Computed values

| Crystal | Symmetry | Functional | Net moment per formula unit [μB] |
|---|---|---|---|
| MgO2Zn | R-3m, rhombohedral | r2SCAN+rVV10 | 0.00 |